WTeSe/tungsten diselenide bilayer was studied in r2SCAN+rVV10, where its interlayer binding energy equals 17.5 meV/Å², its vertical distance between the layers equals 3.54 Å and its interfacial dipole shift equals 0.0286 eV.
the junction between lead hafnate and BaSn0.25Hf0.75O3, strained to BaSn0.25Hf0.75O3 (001) was studied in a dielectric-dependent hybrid + spin-orbit coupling, where its hole barrier from PbHfO3 into BaSn0.25Hf0.75O3 equals 1.084 eV, its computed Eg(PbHfO₃) equals 3.042 eV and its computed Eg(BaHf₀.₇₅Sn₀.₂₅O₃) equals 5.987 eV.
rubidium yttrium uranium sulfide (Rb₂Y₂US₆) (space group C2/m, no. 12) was studied in r2SCAN+rVV10, where its E_hull equals 7 meV per atom, its E_coh per atom equals 5.24 eV atom⁻¹, its mass per unit volume equals 3.99 g/cc and its formation energy E_f calculated with spin–orbit coupling (SOC) equals -2.072 eV atom⁻¹.
Within WC, the Ni-Au compound NiAu (space group P4/nmm, no. 129) (at 6 GPa) is found to have a density of electronic states g(E) within roughly 0.2 eV on either side of the Fermi level of 1.026 states/eV per atom, an average electron speed at the Fermi level of 2.406 10⁵ m/s, a spin polarisation near the Fermi level of -60.25 % and a largest local magnetic moment (spin contribution) of 0.491 Bohr magnetons.
Within r2SCAN, ErAl (space group Pbcm) is found to have an unscreened intraband plasma energy of 2.41 eV, a lowest principal unscreened plasma frequency of 1.76 eV, a lowest-energy plasmon of 14.19 eV, a −Re(ε)/Im(ε) at a wavelength of 633 nm of 0.19, a solar absorptance of an opaque sample of 41 % and a visible transmittance T_vis at a film thickness of 10 nm of 25 %.
Within r2SCAN, the Sr-Pd compound Sr₅Pd (space group Pmma, no. 51) is found to have a mass per unit volume of 3.33 g/cc.
Sr₈P₅F (space group I4̄, no. 82) was studied in r2SCAN + spin-orbit coupling, where its undoped Seebeck coefficient α at 900 K (scattering rate ∝ DOS) equals -706 μV K⁻¹.
TlI-type SnS was studied in r2SCAN + spin-orbit coupling (remark: The undoped crystal's own electrons and holes change the coefficient by 10 μV/K or more up to 10¹⁸ per cm³ at 600 K and up to 10¹⁹ at 900 K, and the second set's often at heavier doping and lower temperature too. Those values hang on the gap, and on giving electrons and holes the same relaxation time. r2SCAN usually makes a gap too narrow. HSE06 gives these bands a gap of 0.55 eV), where its intrinsic Scc(300 K) equals 596 μV K⁻¹, its intrinsic Scc(600 K) equals 388 μV K⁻¹ and its intrinsic Scc(900 K) equals 317 μV K⁻¹.
Ca3NbO6 (space group P21/c) was studied in r2SCAN, where its incompressibility equals 118 GPa.
cobalt manganese oxide (CoMnO₄) (space group Pmc2₁, no. 26) was studied in r2SCAN+U+rVV10, where its Co phonon band center equals 342 cm⁻¹, its Mn phonon band center equals 332 cm⁻¹ and its O phonon band center equals 500 cm⁻¹.
the Ca-Ag-Sn compound CaAgSn₂ (space group I4/mmm, no. 139) was studied in r2SCAN, where its mean ε2 over 800–2500 nm (interband only, no Drude term) equals 79.
the Y-Ni-Zn compound YNi₃Zn₉ (space group C2/m, no. 12) was studied in r2SCAN, where its shear elastic modulus equals 51.2 GPa, its Young modulus equals 134 GPa, its negative ratio of transverse to axial strain equals 0.31, its mass per unit volume equals 7.76 g/cc, its modulus of hydrostatic compression equals 117 GPa and its universal anisotropy factor AU equals 0.76.